Simulation summary

- HfFeRbTe$_{3}$ (P$\bar{1}$): r2SCAN+rVV10 energy above the hull (EAH) 27 meV/atom, E$_{coh}$ 4.16 eV per atom, calculated density 6.25 g/cm³, ΔH$_{f}$ (incl. SOC) -0.827 eV per atom
- BiSbSe2Te (P21/m), sheet, 1 layer: LDA cleavage energy E$_{cl}$ 0.3 J/m²